Simulation summary

Task: estimate the SCAN result for Na3TaF8 (space group C2/c) (at 2 GPa).
Answer: computed band gap 5.54 eV

Task: estimate the r²SCAN+SOC result for the (101) face of titanium tungsten germanide Ti2WGe2 (space group No. 127) (12.3 Å film).
Answer: computed band gap 0.00 eV

Q: What does HSE06+D3 give for astatine monobromide (space group No. 62)?
A: The computed band gap is 2.00 eV.

Q: What does r²SCAN give for intermetallic Sc4MgAl3 (space group No. 123)?
A: The computed band gap is 0.00 eV.

Q: What does HSE give for Ta2LuYN4O2 (space group No. 42) (on the lattice of LaLuTa2N4O2)?
A: The computed band gap is 1.95 eV.

Q: What does HSE give for CaP2N4 (space group No. 9)?
A: The computed band gap is 5.00 eV.

Task: estimate the r²SCAN result for Y2Au5Al8Si2 (space group Cmmm).
Answer: computed band gap 0.00 eV

Q: What does r²SCAN give for intermetallic UZr3Tc4 (space group No. 47)?
A: The computed band gap is 0.00 eV.